{"formula": "In₆GaP₅As₂", "sg": "I4mm, no. 107", "xc": "PET-OMAD-S (machine-learned potential)", "cell volume [Å³]": 583.9, "number of formula units Z": 2}
{"formula": "MoSn2", "sg": "Fddd", "xc": "r2SCAN", "cell volume (Z = 16) [Å³]": 1001, "volume per atom [Å³]": 20.86}
{"formula": "Sr₂CuTaS₅", "sg": "Cmc2₁, no. 36", "xc": "r2SCAN", "cell volume (36 atoms) [Å³]": 782.6}
{"formula": "TiSi₄C₅", "sg": "I-4m2, no. 119", "xc": "GFN1-xTB (tight binding)", "cell volume [Å³]": 226.0, "number of atoms in the cell": 20}
{"formula": "12R-BaFeO₃", "sg": "R-3m, no. 166", "xc": "r2SCAN", "cell volume (hexagonal axes) [Å³]": 780.6, "number of formula units Z": 12, "volume per atom [Å³]": 13.01}
{"formula": "Sc3Ni2Cu", "sg": "P-3m1", "xc": "PBEsol", "cell volume (Z = 2) [Å³]": 187.7}
{"formula": "NbNiGe", "sg": "I4/mmm", "xc": "vdW-DF-cx", "cell volume [Å³]": 169.2, "number of atoms in the cell": 12}
{"formula": "Ca₃Ti₂O₇", "sg": "I4/mmm, no. 139", "xc": "PBEsol", "cell volume [Å³]": 284.4, "number of formula units Z": 2}
{"formula": "CoCuSi2", "sg": "Pmc21", "xc": "MACE-MPA-0 (machine-learned potential)", "remark": "doubtful: it relaxed to a cell whose proportions differ from the given one's by over 8%", "cell volume (Z = 2) [Å³]": 98.42}
{"formula": "4H-carborundum", "xc": "PBE", "cell volume (Z = 4) [Å³]": 84.37}
{"formula": "MoAg", "sg": "R-3m, no. 166", "xc": "PBEsol", "cell volume (hexagonal axes) [Å³]": 94.91, "number of formula units Z": 3}
{"formula": "Ba₂BiO₄", "sg": "C2, no. 5", "xc": "r2SCAN", "cell volume [Å³]": 1036, "number of atoms in the cell": 56}
{"formula": "Sc2S", "sg": "P4/nmm", "xc": "r2SCAN", "cell volume (Z = 2) [Å³]": 123.0}
{"formula": "AlB₃N₄", "sg": "Pm, no. 6", "xc": "PET-MAD-S 1.6 (machine-learned potential)", "cell volume (8 atoms) [Å³]": 60.86}
{"formula": "Ta₂RuNiSi₂", "sg": "R3m, no. 160", "xc": "r2SCAN+rVV10", "cell volume (hexagonal axes) [Å³]": 285.4, "number of formula units Z": 3}
{"formula": "NbIr₃", "sg": "Pm-3m, no. 221", "xc": "PBEsol", "cell volume (4 atoms) [Å³]": 58.52}
{"formula": "YScIr2Ge4", "sg": "Immm", "xc": "r2SCAN", "cell volume (32 atoms) [Å³]": 584.0, "volume per atom [Å³]": 18.25}
{"formula": "ScIn₃P₄", "sg": "P6₃mc, no. 186", "xc": "r2SCAN+rVV10", "cell volume (16 atoms) [Å³]": 411.7, "volume per atom [Å³]": 25.73}
{"formula": "BiS2", "sg": "C2/m", "xc": "rev-vdW-DF2", "cell volume [Å³]": 573.9, "number of formula units Z": 8}
{"formula": "Ir₃Pt", "sg": "Pm-3m, no. 221", "xc": "MACE-MPA-0 (machine-learned potential)", "cell volume [Å³]": 58.34, "number of atoms in the cell": 4, "volume per atom [Å³]": 14.58}
{"formula": "CO₂ (carbon dioxide)", "sg": "Cmce, no. 64", "xc": "r2SCAN+rVV10", "cell volume [Å³]": 161.8, "number of formula units Z": 4}
{"formula": "SiGeBi₂Se₆", "sg": "P31m, no. 157", "xc": "rVV10", "cell volume [Å³]": 285.7, "number of atoms in the cell": 10}
{"formula": "ScInN₂", "sg": "R-3m, no. 166", "xc": "PET-OMat-S+D3(BJ) (machine-learned potential)", "cell volume (hexagonal axes) [Å³]": 143.5, "number of formula units Z": 3}
{"formula": "Li₂TaNbO₆", "sg": "R3, no. 146", "xc": "PBEsol", "cell volume (hexagonal axes) [Å³]": 315.2, "number of atoms in the cell": 30}